According to HSE06, the zinc indium telluride Zn3In2Te6 in C2 has a computed direct band gap of 1.57 eV.

At the GW (G0W0@r²SCAN) level, the calcium nickel nitride Ca2NiN2 in I4/mmm shows a computed direct band gap of 2.15 eV, a computed energy gap including spin-orbit interaction of 1.83 eV, a Z factor at the valence band edge of 0.68 and a Z factor at the conduction band edge of 0.67.

According to HSE06, Nd3NbO7 in Cmcm (remark: 4f levels left out) has a computed direct band gap of 4.32 eV.

At the HSE06 level, SrPdCr2O8 in P-3 shows a computed direct band gap of 2.88 eV.

At the r²SCAN+rVV10 level, the potassium hafnium tin sulfide K2HfSnS4 in P2/m shows a computed direct band gap of 0.36 eV and a computed energy gap including spin-orbit interaction of 0.16 eV.

At the HSE06 level, Ga2CuSe3Cl in Cm shows a computed direct band gap of 1.76 eV and a computed energy gap including spin-orbit interaction of 1.76 eV.

According to HSE06, cristobalite-like BPO4 has a computed direct band gap of 9.63 eV, a mass density of 2.73 g/cm3 and a ΔE vs. competing phases of -195 meV atom⁻¹. When BPO4 (I-4) is measured, the density is 2.81 g/cm³.

At the HSE06 level, the aluminum titanium oxide Al4TiO8 in C2/m shows a computed direct band gap of 4.19 eV and a computed energy gap including spin-orbit interaction of 4.16 eV.

According to HSE06, intermetallic VIrCuGa in F-43m has a computed direct band gap of 1.12 eV, a computed energy gap including spin-orbit interaction of 0.77 eV and a computed direct band gap with SOC of 0.97 eV.

According to HSE06, PaHg3Se2F6 in C2/m has a computed direct band gap of 0.95 eV and a computed energy gap including spin-orbit interaction of 0.82 eV.

According to HSE06, Sr2EuAsCl3 in P4/mmm has a computed direct band gap of 1.86 eV.

According to HSE06, the palladium tin sulfide PdSnS3 in C2/m has a computed direct band gap of 2.34 eV, a computed energy gap including spin-orbit interaction of 1.97 eV and a computed direct band gap with SOC of 2.34 eV.